Calculated properties

When Mg2CdZnTe4 (magnesium cadmium zinc telluride) (Pmm2, #25) is calculated with r²SCAN, the volume of the unit cell is 262.2 Å³ and the number of formula units Z is 1.
We ran r²SCAN on Ni3AgCu2In2 (R3m) and found that its volume of the unit cell (hexagonal axes) is 333.0 Å³ and its number of formula units Z is 3.